r²SCAN+rVV10 with HSE06 band edges predicts that a Bi-on-La antisite defect (Bi_La) in Bi2La4S9 (space group Pnma) (Wyckoff position 4c at (0.32, 0.25, 0.27), growth conditions giving the defect its lowest formation energy) (remark: further charges may be stable) has a ΔH_f (E_F = E_VBM + E_g/2) of 0.20 eV. r²SCAN with HSE06 band edges gives a S-on-Al antisite defect (S_Al) in ordered AgAlSe0.5S1.5 (space group C2) (under the most favorable growth conditions for the defect) a ΔH_f (E_F = E_VBM + E_g/2) of 3.06 eV. r²SCAN with HSE06 band edges gives Cl on S's site in YCuS2 (space group Pnma) (site 4c at 0.3 0.25 0.26, in the growth that favours it most) (remark: further charges may be stable) a ΔH_f (E_F = E_VBM + E_g/2) of 0.79 eV. r²SCAN+rVV10 with HSE06 band edges gives Zr at the Sc position (Zr_Sc) in ScYRb2Te4 (space group P2/m) (under the most favorable growth conditions for the defect) a ΔH_f (E_F = E_VBM + E_g/2) of 0.03 eV.